CuZn2AlS4 (I-42m) was studied in r2SCAN, where its volume equals 19.0 Å³ per atom.

VCaTeO₆ (P-31c) was studied in r2SCAN, where its rms displacement at 298 K (O, c) equals 0.091 Å and its rms displacement at 298 K (O, perpendicular to c) equals 0.092 Å.

ZrCaTeO₆ (P312) was studied in r2SCAN, where its lowest optical phonon at the zone centre (negative if imaginary) equals 84.10 cm⁻¹, its mean lattice thermal conductivity at 300 K equals 5.953 W/(m K), its lattice thermal conductivity across the c axis at 300 K equals 7.053 W/(m K) and its mean lattice thermal conductivity at 300 K with a single isotope of each element equals 6.025 W/(m K).

Within r²SCAN+rVV10, AgSc(CO3)2 (R-3) is found to have a formation energy of -1.93 eV per atom.

VNi₂AgS₄ (P-42m) (T/K = 600) was studied in r2SCAN, where its frequency below which heat is carried (50%) equals 29 cm-1 and its frequency below which heat is carried (90%) equals 87 cm-1.

Within r2SCAN, IrRhBaAs₂ (I-4m2) is found to have an interband ε2 (0.5 eV) of 11, an interband ε2 (0.75 eV) of 14, an interband ε2 (1 eV) of 15, an interband ε2 (1.25 eV) of 17, an interband ε2 (1.5 eV) of 13 and an interband ε2 (2 eV) of 11.

Within HSE06, Pt₂Nb (Immm) ((001) plane strained biaxially by -1.6%) is found to have a density of states within about 0.2 eV of the Fermi level of 0.378 states/eV per atom, a mean Fermi velocity of 8.522 10⁵ m/s, an energy relative to the unstrained cell of 13.17 meV/atom and a mean in-plane stress, positive in tension of -8.677 GPa.

Within r²SCAN+rVV10, La₃CaSb₄ (Pm-3m) is found to have a field gradient Vzz (Ca) of 0.00 ×10²¹ V/m², a field gradient Vzz (La) of -0.49 ×10²¹ V/m², a field gradient's asymmetry (La) of 0.00, a quadrupole coupling size (La) of 2.43 MHz and a highest NQR line (La) of 0.522 MHz.